crystal, space group, functional, remark, total spin moment per formula unit [μB]
Ni₇Fe₆Mn, P4/mmm, BEEF-vdW, another spin order may be lower, 20.84
NpLiI₆, P3̄1m, r2SCAN+rVV10, -, 0.00
Fe3Co4Ni5, Pmm2, LDA, another spin order may be lower, 16.61
K3Pd8Hg, R3m, r2SCAN, -, 0.00
CeTl₃Sb₂S₆, C2/m, r2SCAN+rVV10, -, 0.99
RhNiTlCl₆, P3̄1m, HSE06, another spin order may be lower, 2.00
Co7Ge, Pmm2, AM05, -, 9.83
VMgBaF₇, P2₁/c, r2SCAN+U, -, 2.0
CrTaO4, P2/m, r2SCAN+U, the magnetic order is undecided, 1.8
PuCuSrSe₃, Cmcm, r2SCAN+rVV10, -, 5.00
Zn₃Mn₂Ti₄C₃, C2/c, r2SCAN, -, 4.89
FeCuSr₂O₆, Fm3̄m, r2SCAN, -, 0.00
InCu₂Dy, Fm3̄m, r2SCAN, 4f moments left out, 0.00
L12 PdNi₃, -, HSE06, -, 2.89
Ir₅TiSi, P4/mmm, r2SCAN, -, 0.00
cerium orthophosphate (CePO₄), P2₁/c, r2SCAN, -, 1.00
Mn₂KBr₇, Cmmm, HSE06, not the ground state, 8.0
Bi₂LaO₄Cl, P2₁/c, r2SCAN, -, 0.00
Ru₂SrGe₂, Fddd, r2SCAN, -, 0.00
Cr4PdC2P, I4/mcm, PBE, -, 0.01
RhCoMnTi, F4̄3m, r2SCAN, -, 5.0
ScMoF6, Fm-3m, r2SCAN+U, -, 0.00
PdTbC₂, Amm2, r2SCAN, another spin order may be lower, 5.93
Tc₃Si, Fm3̄m, r2SCAN, -, 0.00